Simulation summary

Compound	Symmetry	Method	Remark	Result
Cu4 Mn1 Se4	I$\bar{4}$2m	r²SCAN	-	net moment per formula unit 3.13 μB
RbBa3Bi4O12	R32	r²SCAN	-	total magnetic moment per formula unit 0.00 μB
Ag1 Ba3 Cd1 F3 S3	C222	HSEsol	-	net moment 0.00 μB/formula unit
Al1 N7 O5 Si7	P1	r²SCAN	-	magnetic moment 0.00 μB per formula unit
Cu2 Ni3 Pt1	P$\bar{3}$m1	optB88-vdW	another spin order may be lower	total magnetization per formula unit 1.46 μ_B
GeTa2O7	Cc	GGA-PBE	-	total magnetic moment 0.00 μB/formula unit
Fe3 O6 W1	Ia$\bar{3}$	r2SCAN+U	-	total magnetization per formula unit 0.00 μ_B
C$_6$H$_6$CrN$_4$S$_2$	P2$_1$2$_1$2$_1$	r2SCAN+rVV10	-	net moment per formula unit 0.00 μB